First-principles data

| Crystal | Symmetry | Theory | Remark | Net moment [μB/atom] |
|---|---|---|---|---|
| ZnBe(CO₃)₂ | I4̄2d | HSE06 | - | 0.00 |
| BaCu(CO₃)F₂ | P6₃/m | r2SCAN+rVV10 | - | 0.12 |
| Ce₂SbON | Cmme | r2SCAN | - | 0.00 |
| Fe₃Rh₂Ga | P3̄m1 | PBE | - | 1.54 |
| Ag₂BaSiO₄ | I4̄2m | HSE06 | - | 0.00 |
| Pr₃ScBi₅ | P6₃/mcm | r2SCAN | 4f moments left out | 0.00 |
| BaPtSn | P6̄m2 | r2SCAN | - | 0.00 |
| SrAuSb | P6₃/mmc | r2SCAN+rVV10 | - | 0.00 |
| BaSrB4C4 | P4/m | r2SCAN | - | 0.00 |
| MoAl₄ | Cm | r2SCAN+rVV10 | - | 0.00 |
| LaCCl | C2/m | r2SCAN+rVV10 | - | 0.00 |
| CuZnP | F-43m | r2SCAN | - | 0.00 |